Computed values

crystal	symmetry	case	theory	remark	E_form [eV]
Al8Mn4Ca	Immm	neutral Ca on the Al site (Ca_Al) (12-fold site), 26-atom cell, from the pure elements	LDA	doubtful: it includes the strain energy of another functional's geometry	2.9
Pt3TiSe8	P-3m1	neutral Ti on the Pt site (Ti_Pt) (site 1 of 2), 36-atom cell, from the pure elements	optB88-vdW	doubtful: it includes the strain energy of another functional's geometry	-2.0
MnCu6La4S10	P-1	neutral Cu vacancy defect (Vac_Cu), site 2i at 0.28 0.7 0.15, Cu-rich	r²SCAN	-	0.3
In7Mg2Ba3	C2/m	neutral Mg vacancy defect (Vac_Mg), 36-atom cell, from the pure elements	r²SCAN	-	0.6
PtZnSr3O6	R-3c	neutral Pt vacancy defect (Vac_Pt), Pt-rich	r²SCAN	-	4.8
InSbS4	P2/m	neutral S vacancy defect (Vac_S), S-rich	r2SCAN+rVV10	-	0.6
Nb2Ga2Sr3BaO12	P4/nmm	neutral O vacancy defect (Vac_O), O-rich	r²SCAN	-	5.6
KVH2P2O6	Cmc21	neutral O vacancy defect (Va_O), site 8b at 0.24 0.25 0.7, O-rich	r2SCAN+U	-	5.0
ZnCuLa2Si2	P-6m2	neutral La vacancy defect (Vac_La), 24-atom cell, from the pure elements	TM	doubtful: it includes the strain energy of another functional's geometry	4.7
LaY7O12	I212121	neutral La vacancy, La-rich	r²SCAN	-	13.1
Al3Cu2RhZr3	P31m	neutral Zr vacancy defect (Vac_Zr), 27-atom cell, from the pure elements	r2SCAN+D3(BJ)-ATM	-	4.1